r²SCAN run on LaPt5Sn2 (Immm) finished: unscreened Drude ħω_p = 3.62 eV, smallest principal value of unscreened ħω_p = 3.56 eV, lowest plasmon energy = 12.63 eV, plasmonic figure of merit −ε′/ε″ at 633 nm = 0.22, absorptance averaged over the solar spectrum in the opaque limit = 40 %, T_lum (film thickness 10 nm) = 25 %